Computed values

| Crystal | Space group | Case | Functional | Lattice constant a [Å] | Mean distance from the doped site to its 8 nearest neighbours [Å] | Change in volume per atom [%] |
|---|---|---|---|---|---|---|
| MgTiIrRh | F-43m, #216 | Pt dopant on a Rh site (PtRh), 1 in 8 | r2SCAN meta-GGA | 6.158 | 2.687 | 0.435 |